With r2SCAN, we obtain for Mn6RhSi (Fm-3m) an elastic shear modulus of 71 GPa and a modulus of elasticity of 153 GPa.

With r2SCAN, we obtain for AgAu3Sn2 (Cmcm) an abs. cross section per particle volume (small sphere in water, 400–700 nm) of 15 μm²/μm³ and an abs. cross section per particle volume (small sphere in water, 700–1350 nm) of 3.3 μm²/μm³.

Calculations on Sc3Pd4In4 (No. 71) with r2SCAN yield a bare conduction-electron plasma energy E_p of 3.57 eV, a minimum unscreened plasma energy over polarizations of 2.73 eV, a lowest plasmon frequency of 11.48 eV, a −ε_1/ε_2 at 633 nm of 0.44, an α_s (opaque sample) of 37 % and a daylight transmission at 10 nm thickness of 32 %.

With r²SCAN + SOC, we obtain for electron carriers in ZnSnSbAs (No. 160) (remark: The undoped crystal's own electrons and holes change the coefficient by 10 μV/K or more up to 10¹⁹ per cm³ at 300 K, up to 10¹⁹ at 600 K and up to 10²⁰ at 900 K, and the second set's often at heavier doping and lower temperature too. Those values hang on the overlap, and on giving electrons and holes the same relaxation time. r2SCAN can close a real gap. HSE06 gives these bands a gap of 0.24 eV) a maximum PF/τ at room temperature of 6.8 ×10¹⁰ W/(m K² s), a maximum PF/τ at 600 K of 19 ×10¹⁰ W/(m K² s) and a maximum PF/τ at 900 K of 38 ×10¹⁰ W/(m K² s).

With HSE06, we obtain for a Sb-for-Ge substitution (Sb_Ge) in SrAl2GeO6 (No. 15) a (1+/0) level relative to the valence band maximum of 2.94 eV, a donor ionization energy (1+/0) of 2.68 eV, an acceptor ionization energy (0/1-) of 3.44 eV and a (0/1-) level's depth below the conduction band minimum of 2.17 eV.

With r²SCAN+rVV10 with HSE06 band edges, we obtain for Ag on the Hg site (Ag_Hg) in wurtzite-stannite Ag2HgSnSe4 (in the growth that favours it most) a defect formation energy with E_F halfway between the VBM and CBM of 0.37 eV.

Calculations on Cd2Sn2SbP3 (C2) with HSE06 + SOC yield a thermoelectric power of the undoped crystal at 600 K with density-of-states scattering of -659 μV K⁻¹ and a thermoelectric power of the undoped crystal at 900 K with density-of-states scattering of -430 μV K⁻¹.

With r²SCAN+rVV10, we obtain for cubic La(100)/BeO(10-10) a minimum distance across the interface d_min of 2.63 Å and a dipole potential step across the interface of -0.0663 eV.

Calculations on ordered Nb2W0.5Mo0.5 (No. 65) with r2SCAN yield a bulk modulus B of 207 GPa.

Calculations on K3BiTe3 (No. 198) (at 300 K) with r²SCAN+rVV10 yield a cutoff frequency for 50% of the phonon heat transport in 100 nm grains of 19 cm⁻¹ and a cutoff frequency for 90% of the phonon heat transport in 100 nm grains of 45 cm⁻¹.

With r2SCAN, we obtain for Ti2Fe2IrPtAl2 (No. 115) an average Ti Bader charge of 1.48 e, an average Fe Bader charge of -0.61 e, an average Ir Bader charge of -2.92 e, an average Pt Bader charge of -2.67 e and an average Al Bader charge of 1.92 e.

Calculations on Be2Zn3SSe4 (R3m) with PBEsol yield an atomic volume of 19.6 Å^3/atom.